First-principles data

crystal & space group & theory & cell volume per atom [A^3/atom] \\
\hline
Rb2Li2ZrTe4 & C222 & PET-OMAD-S (machine-learned potential) & 34.6 \\
AgIn$_{3}$As$_{2}$S$_{2}$ & #115 & r²SCAN & 26.5 \\
Ag2SiSe3 & Cmc21 & HSE06 & 25.0 \\
Mo$_{4}$AlPt$_{3}$ & #38 & r²SCAN & 15.2 \\